| Formula | Theory | Remark | Static dielectric constant |
|---|---|---|---|
| amorphous 48.1In2O3·51.9SnO2 | r2SCAN | a learned potential made the glass | 15.140 |
| amorphous Zr65Ga24Ti11 oxide | r2SCAN | a learned potential made the glass | 21.016 |
| a-Si0.9B0.1O0.264N1.124 | r2SCAN | a learned potential made the glass | 7.823 |
| amorphous 42In2O3·47.3SnO2·10.7Ga2O3 | r2SCAN | a learned potential made the glass | 16.6 |
| amorphous 49.7SnO2·32ZnO·14.8Al2O3·3.6Ga2O3 | r2SCAN | a learned potential made the glass | 12.693 |
| a-P5Te25Se70 | r2SCAN | a learned potential made the glass | 15.9 |
| a-Zr0.4La0.31Hf0.29O1.684N0.107 | r2SCAN | a learned potential made the glass | 20.765 |
| amorphous 74.2ZnO·17Ga2O3·8.8In2O3 | r2SCAN | a learned potential made the glass | 14.228 |